DFT results

- Ca2PdGa3 in Fmmm: r2SCAN plasma energy 5.01 eV, rms Fermi velocity ⟨v_F²⟩^(1/2) 6.73 ×10⁵ m/s, product of electrical resistivity ρ and carrier mean free path λ 14.4 ×10⁻¹⁶ Ω m², ω_p,min 4.37 eV, maximum plasma frequency 6.07 eV, figure of merit ρλ along the optimal transport axis 10.5 ×10⁻¹⁶ Ω m²
- cubic double perovskite BYNO, p-type conduction: r²SCAN+SOC thermopower at 300 K for a doping level of 1e+18 cm⁻³ 749 uV/K, thermopower at 300 K for a doping level of 1e+19 cm⁻³ 551 uV/K, thermopower at 300 K for a doping level of 1e+20 cm⁻³ 354 uV/K, thermopower at 300 K for a doping level of 1e+21 cm⁻³ 167 uV/K
- Mg2Cu2Al3 in C2/m: r2SCAN absorption cross section per particle volume (C_abs/V) for a small sphere immersed in water, 400 to 700 nm 10 μm²/μm³, absorption cross section per particle volume (C_abs/V) for a small sphere immersed in water, 700 to 1350 nm 3.8 μm²/μm³
- Ir3Sn2Ge2 in C2/m: r2SCAN tin electric field gradient (V_zz) 17.1 ×10²¹ V/m², (V_xx − V_yy)/V_zz at the Sn site 0.68, germanium electric field gradient (V_zz) 4.39 ×10²¹ V/m², magnitude of the Ge quadrupole coupling constant 20.8 MHz, highest nuclear quadrupole resonance frequency of germanium 3.46 MHz
- Li2UMo2O10 in P-1: r2SCAN B_0 23 GPa
- MgPdGa3 in P2_1/c: r2SCAN formation energy from the elements -0.3 eV/atom
- Cs2BO3 in P6_3/mmc: r2SCAN valence-band effective DOS at 300 K 7.2e+20 per cm³, splitting between the top valence band and the next same-spin band 0.00 eV, magnitude of the VBM offset between spin channels 0.31 eV
- CoAsO4 in C2/m, under 2 GPa pressure: MACE-MPA-0+D3(BJ) (machine-learned potential) softest optical mode frequency at q = 0 (negative if unstable) 190.6 1/cm
- La3Rh2Zn9 in Immm: r2SCAN Re ε_r at 633 nm wavelength -8.7, imaginary permittivity ε″ at 633 nm 15
- K2Ca2IrO6 in C2/m: r2SCAN nearest-neighbour bond length d(Ir–O) 1.95 Å, nearest-neighbour bond length d(Ca–O) 2.31 Å, nearest-neighbour bond length d(K–O) 2.67 Å
- La3GaO6 in Cmc2_1, Cr replacing Ga, growth conditions giving the lowest defect formation energy: r²SCAN with HSE06 band edges defect formation energy at mid-gap 0.61 eV
- Ca2La2PdPt2 in C2/m: r2SCAN mean Bader charge on calcium atoms 1.32 e, mean Bader charge on lanthanum atoms 1.42 e, mean Bader charge on palladium atoms -1.72 e, mean Bader charge on platinum atoms -1.88 e